Simulation summary

DFT (r2SCAN) run on La2EuMg3 (P-3m1) finished: density = 4.36 g/cm³, energy above competing phases = 15 meV/atom, cohesive energy = 2.63 eV/atom, states at Fermi level = 1.10 per eV per atom
PBEsol+D3(BJ) run on K2SnGeCl6 (Pm, No. 6), +1.5% biaxial strain parallel to (100), zero out-of-plane strain finished: calculated smallest direct gap = 3.093 eV